{"compound": "CaTlSn4", "space_group": "Immm, orthorhombic", "method": "PBEsol", "unit-cell volume [Å³]": 320.4, "number of formula units Z": 2}
{"compound": "Sr4HfO6", "space_group": "R-3c, rhombohedral", "method": "r2SCAN", "unit-cell volume (hexagonal axes) [Å³]": 1034, "number of formula units Z": 6}
{"compound": "MgTi5", "space_group": "P-6m2, hexagonal", "method": "PET-MAD-S 1.6 (machine-learned potential)", "unit-cell volume [Å³]": 108.7, "number of atoms in the cell": 6, "volume per atom [Å³]": 18.12}
{"compound": "CrMoN4", "space_group": "P-6m2, hexagonal", "method": "r2SCAN", "unit-cell volume (Z = 1) [Å³]": 52.26}
{"compound": "cubic zirconium oxide", "method": "SCAN", "unit-cell volume (Z = 4) [Å³]": 131.6}
{"compound": "cubic strontium titanium oxide", "space_group": "Pm-3m, cubic", "method": "r2SCAN", "unit-cell volume (Z = 1) [Å³]": 59.93}
{"compound": "Sc6Pd2GaSn3", "space_group": "I4mm, tetragonal", "method": "PBEsol", "unit-cell volume (24 atoms) [Å³]": 478.0}
{"compound": "La3Si2", "space_group": "P4/mbm, tetragonal", "method": "HSE06+D3", "unit-cell volume (10 atoms) [Å³]": 264.6}
{"compound": "ScSb3Se3Te3", "space_group": "Cm, monoclinic", "method": "PBE+D3(BJ)", "unit-cell volume (Z = 2) [Å³]": 565.4}
{"compound": "rhombohedral Al4C3", "space_group": "R-3m", "method": "r2SCAN", "unit-cell volume (hexagonal axes) [Å³]": 239.8, "number of atoms in the cell": 21}
{"compound": "BiNi2GaO6", "space_group": "R3, rhombohedral", "method": "MACE-MPA-0 (machine-learned potential)", "unit-cell volume (hexagonal axes, Z = 3) [Å³]": 336.8, "volume per atom [Å³]": 11.23}
{"compound": "Mg7Cd8Zn16SnTe32", "space_group": "P-42m, tetragonal", "method": "HSE06", "unit-cell volume (64 atoms) [Å³]": 2051}